compound & space group & method & hole Fröhlich coupling constant & electron polaron coupling constant α \\
\hline
monoclinic copper platinum sulfide CuPt$_{2}$S$_{4}$ & P2/m & r²SCAN & 0.068 & 0.038 \\
orthorhombic yttrium gallium oxide Y$_{3}$GaO$_{6}$ & Cmc2$_{1}$ & r²SCAN & 4.8 & 1.8 \\
CaZnP & C2/m & r²SCAN & 0.88 & 0.67 \\
Mg3ZnSe4 & P-43m & r²SCAN & 1.6 & 0.65 \\
orthorhombic mercury beryllium selenide HgBeSe$_{2}$ & Pna2$_{1}$ & r²SCAN & 1.3 & 0.63 \\
2H-YCuO$_{2}$ & - & r²SCAN & 4.0 & 1.7 \\
ZrMo2O8 & C2/m & r²SCAN & 4.1 & 2.8 \\